DFT results

1. FeTa2S4 [P-3m1]: r2SCAN+rVV10 states at the Fermi level 0.30 per eV per atom
2. zircon (ZrSiO4): DFT (r2SCAN) density 4.63 g/cm³, cohesive energy 7.04 eV/atom; vs experimental value: density 4.69 g/cm³ (zircon, high type)
3. HfMoO5 [P-1]: r2SCAN+rVV10 calculated band gap 2.07 eV
4. KNaZnTe2 [I-4m2]: DFT (PBEsol) (remark: without LO-TO splitting) top optical phonon 240 cm-1